Calculated properties

| crystal | space group | functional | remark | total spin moment [μB per formula unit] |
|---|---|---|---|---|
| Cu$_{3}$Ta$_{4}$O$_{12}$ | Immm, No. 71 | DFT-HSE06 | - | 1.00 |
| Nb$_{2}$RuFe | P4/mmm, No. 123 | DFT-r2SCAN | another spin order may be lower | 1.61 |
| SrLaIn$_{2}$As$_{3}$ | P6$_{3}$mc, No. 186 | r2SCAN+rVV10 | - | 0.00 |
| Ce$_{2}$Os$_{2}$I | P$\bar{6}$m2, No. 187 | DFT-r2SCAN | the magnetic order is undecided | 3.0 |
| CrTaO$_{4}$ | C2/m, No. 12 | r2SCAN+U | - | 0.00 |
| NiPd$_{3}$ | Cmmm, No. 65 | MS0 | doubtful: the cell isn't fully relaxed; another spin order may be lower | 2.15 |
| Na$_{4}$Al$_{3}$Ti$_{3}$O$_{12}$Cl | P6$_{3}$, No. 173 | DFT-r2SCAN | - | 0.00 |
| Pd$_{2}$Te | Pnma, No. 62 | r2SCAN+rVV10 | - | 0.00 |
| MnRu$_{2}$As | Fm$\bar{3}$m, No. 225 | DFT-r2SCAN | other calculations of this phase find no net moment | 4.01 |
| Sc2Hf3N5 | I4/mmm | DFT-r2SCAN | - | 0.00 |
| Na$_{2}$(OH)I | P$\bar{1}$, No. 2 | DFT-PBE | - | 0.00 |
| ScPd$_{3}$Zn$_{2}$ | Cmmm, No. 65 | DFT-r2SCAN | - | 0.00 |